First-principles data

Task: estimate the PBEsol result for monoclinic TaAu5 in C2/m, No. 12 (-1.5% biaxial strain parallel to (001)).
Answer: density of states within about 0.2 eV of the Fermi energy 0.446 states/eV per atom and average in-plane stress (tensile positive) -2.833 GPa

Q: What does TM give for the (100) orthorhombic HfSbTe surface in Immm, No. 71 (9.6 Å slab)?
A: The density of states within about 0.2 eV of the Fermi energy is 0.285 states/eV per atom.

As measured, FeTe (P4/nmm) has an ordered moment of 2 μB (for Fe).
Task: estimate the LDA+SOC result for hexagonal FeTe in P63/mmc, No. 194.
Answer: density of states within about 0.2 eV of the Fermi energy 1.192 states/eV per atom, max. atomic spin moment m_s 2.076 μ_B and maximum absolute m_orb over all atomic sites 0.090 μ_B

Task: estimate the PBEsol result for tetragonal ZrTiAu in I4mm, No. 107 (remark: doubtful: the average over energy may be far from the value at the Fermi level itself, and can even change the other way).
Answer: density of states within about 0.2 eV of the Fermi energy 0.629 states/eV per atom

Task: estimate the HSE06 result for Mg2Hf2AsP3 in Pm.
Answer: density of states within about 0.2 eV of the Fermi energy 0.095 states/eV per atom

Task: estimate the PBEsol+D3 result for tetragonal CaP2S4 in I4/m, No. 87 (cell parameters taken from CaB2S4).
Answer: density of states within about 0.2 eV of the Fermi energy 0.330 states/eV per atom

Task: estimate the TM result for tetragonal CoGaAl in P42/mmc, No. 131.
Answer: density of states within about 0.2 eV of the Fermi energy 0.503 states/eV per atom

Task: estimate the r²SCAN+SOC result for L12 Ni3Sn in Pm-3m (-0.8% uniaxial strain along [001]).
Answer: density of states within about 0.2 eV of the Fermi energy 0.664 states/eV per atom, average Fermi velocity 1.493 10⁵ m/s, strain energy 0.432 meV per atom and uniaxial stress (tension positive) -1.391 GPa